## BiYO$_3$ [P4/nmm], bands: hse06, direction: fastest, kelvin: 300, field: 300, length: 50
ensemble Monte Carlo (on r²SCAN's valleys corrected by HSE06) results
remark: with imaginary phonons left out
average electron transit velocity for the first 50 nm traveled in a 300 kV/cm field: 2.27 10⁷ cm/s
μ$_e$ along the field (Monte Carlo): 240 cm² V⁻¹ s⁻¹